Simulation summary

## LaCuF5 [C2/c]
r²SCAN shifted to the HSE06 gap results
photon energy hν at the 1 per micron onset of direct absorption: 4.87 eV
computed onset energy in excess of the band gap Eg: 0.03 eV
photon energy hν at the 10 per micron onset of direct absorption: 5.63 eV
direct optical absorption coefficient α at λ = 589 nm: 0.00 per μm
ideal PCE at 0.5 μm absorber thickness (direct transitions only): 0.0 %

## monoclinic K3PaSn2S6 [No. 12], Sn_K, site 4g at 0 0.32 0
r²SCAN+rVV10 with HSE06 band edges results
remark: further charges may be stable
N_unpaired (q = +1): 0.00
N_unpaired (q = 0): 1